Computed values

| Crystal | Symmetry | Functional | Calculated VBM–CBM gap [eV] |
|---|---|---|---|
| iron indium oxide FeInO$_{4}$ | I4$_{1}$md | PBEsol | 0.21 |
| Ra2PoSe2 | I4/mmm | HSE06 | 1.72 |
| NiPd$_{2}$Pt intermetallic | P4mm | HSE06 | 0.00 |
| dititanium monoxide | Pnnm | HSE06 | 0.00 |